Calculated properties

Calculations on a vertical YOI/WSeTe heterostructure of monolayers with r2SCAN+rVV10 with HSE06 band edges yield a barrier height for electrons going from the bottom layer to the top layer of 0.694 eV.
Calculations on WSSe on MoS2 with r2SCAN+rVV10 with HSE06 band edges yield a barrier height for electrons going from the bottom layer to the top layer of 0.810 eV.